Na3AuSe2 (R-3c) by PBEsol+D3(BJ) → volume of the conventional unit cell (hexagonal axes) 864.7 Å³, number of formula units Z 6
RhNiCu$_{3}$Al$_{5}$ (No. 99) by hybrid DFT (HSE06) → volume of the conventional unit cell (Z = 1) 129.1 Å³, volume per atom 12.91 Å³
CoTeO$_{3}$ (No. 62) by MACE-MPA-0 (machine-learned potential) (remark: not the ground state) → volume of the conventional unit cell (20 atoms) 254.0 Å³, volume per atom 12.70 Å³
Mn$_{7}$AsP$_{3}$ (No. 187) by DFT (r2SCAN) → volume of the conventional unit cell 144.5 Å³, number of formula units Z 1
GeTi$_{3}$O$_{8}$ (No. 65) by rigid-ion Morse (force field) → volume of the conventional unit cell 244.6 Å³, number of atoms in the cell 24
Na$_{2}$WS$_{4}$ (No. 121) by r²SCAN+rVV10 → volume of the conventional unit cell (14 atoms) 356.7 Å³
CsCo$_{2}$O$_{4}$ (No. 82) by r²SCAN+U → volume of the conventional unit cell 274.5 Å³, number of formula units Z 2, volume per atom 19.61 Å³
WV$_{4}$ (No. 87) by DFT (PBEsol) → volume of the conventional unit cell (Z = 2) 135.7 Å³